Calculated properties

La2Ni4In3 intermetallic in Cmce was studied in r2SCAN meta-GGA, where its free-carrier plasma frequency equals 2.86 eV, its root mean square (RMS) electron velocity on the Fermi surface equals 3.04 ×10⁵ m/s, its product of electrical resistivity ρ and carrier mean free path λ equals 19.9 ×10⁻¹⁶ Ω m², its ωp,min equals 2.17 eV, its maximum plasma energy ħω_p equals 3.20 eV and its product of resistivity and electron mean free path along the most favourable axis equals 16.5 ×10⁻¹⁶ Ω m².

Within r2SCAN meta-GGA, Ti3CuZn2 in P4/mmm is found to have a free-carrier plasma frequency of 4.47 eV, a root mean square (RMS) electron velocity on the Fermi surface of 4.51 ×10⁵ m/s, a product of electrical resistivity ρ and carrier mean free path λ of 11.6 ×10⁻¹⁶ Ω m², an ωp,min of 3.61 eV, a maximum plasma energy ħω_p of 4.84 eV and a product of resistivity and electron mean free path along the most favourable axis of 9.67 ×10⁻¹⁶ Ω m².

ZrNi2Pd intermetallic in P4/mmm was studied in r2SCAN meta-GGA, where its free-carrier plasma frequency equals 2.41 eV, its root mean square (RMS) electron velocity on the Fermi surface equals 2.65 ×10⁵ m/s, its product of electrical resistivity ρ and carrier mean free path λ equals 39.9 ×10⁻¹⁶ Ω m², its ωp,min equals 2.08 eV, its maximum plasma energy ħω_p equals 2.56 eV and its product of resistivity and electron mean free path along the most favourable axis equals 33.1 ×10⁻¹⁶ Ω m².

Within r2SCAN meta-GGA, PdPtAu2 intermetallic in R3m is found to have a free-carrier plasma frequency of 6.19 eV, a root mean square (RMS) electron velocity on the Fermi surface of 6.77 ×10⁵ m/s, a product of electrical resistivity ρ and carrier mean free path λ of 9.20 ×10⁻¹⁶ Ω m², an ωp,min of 5.20 eV, a maximum plasma energy ħω_p of 6.63 eV and a product of resistivity and electron mean free path along the most favourable axis of 7.54 ×10⁻¹⁶ Ω m².